Simulation summary

- BaCaMg2Bi4 [Imma]: SevenNet-0 (machine-learned potential) cell volume V (32 atoms) 1068 Å³
- galena (PbS) [Fm-3m]: LDA cell volume V 198.8 Å³, number of atoms in the cell 8
- K3BAs2 [C2/c]: r2SCAN+rVV10 cell volume V (Z = 4) 726.7 Å³
- LiSnSb2 [R-3m]: r2SCAN cell volume V (hexagonal axes) 320.8 Å³, number of atoms in the cell 12, volume per atom 26.73 Å³
- KAgH3 [I4/mmm]: PBEsol cell volume V (Z = 4) 252.1 Å³
- Cu4CdHgBr8 [Amm2]: revTPSS cell volume V 773.7 Å³, number of formula units Z 2, volume per atom 27.63 Å³
- HfNi2Ga5 [I4/mmm]: r2SCAN cell volume V 229.1 Å³, number of formula units Z 2
- TaW [Pm-3m]: PBEsol cell volume V 33.05 Å³, number of atoms in the cell 2, volume per atom 16.53 Å³
- CdNi3S4 [Pm-3n]: r2SCAN cell volume V 256.0 Å³, number of atoms in the cell 16, volume per atom 16.00 Å³
- PdIrGe [P63/mmc]: PET-MAD-S 1.6 (machine-learned potential) cell volume V 86.91 Å³, number of atoms in the cell 6
- Pt2InF8 [C2/m]: r2SCAN+SOC cell volume V 336.1 Å³, number of atoms in the cell 22
- Cs7Zn12GaSe16 [P1]: r2SCAN+rVV10 cell volume V 1002 Å³, number of formula units Z 1
- Hf4GeC2P [P-6m2]: r2SCAN-L cell volume V (Z = 1) 124.1 Å³, volume per atom 15.52 Å³
- Pt2InAs [Pmn21]: LDA cell volume V (Z = 2) 139.6 Å³
- Sc6Sb2PS3 [C2/m]: r2SCAN+SOC cell volume V 490.2 Å³, number of atoms in the cell 24
- MgZnO2 [I41/amd]: PBE cell volume V 158.2 Å³, number of atoms in the cell 16
- BaSr4Au [C2/c]: r2SCAN cell volume V 1227 Å³, number of formula units Z 4
- Ti4Co3IrSb4 [P-43m]: HSE06 cell volume V 204.5 Å³, number of atoms in the cell 12, volume per atom 17.04 Å³
- BaSrGeO4 [P212121]: r2SCAN cell volume V (28 atoms) 439.3 Å³
- MnCo2H3 [Pmmm]: r2SCAN cell volume V 160.3 Å³, number of formula units Z 4, volume per atom 6.680 Å³
- GaAlO3 [R3c]: PBEsol cell volume V (hexagonal axes) 273.1 Å³, number of formula units Z 6, volume per atom 9.102 Å³
- Na2CuP4O12 [C2/c]: r2SCAN cell volume V 971.3 Å³, number of formula units Z 4
- Pt3In [P63/mmc]: r2SCAN cell volume V (Z = 2) 130.1 Å³
- ScTa [P-3m1]: PET-OMat-S (machine-learned potential) cell volume V (4 atoms) 82.88 Å³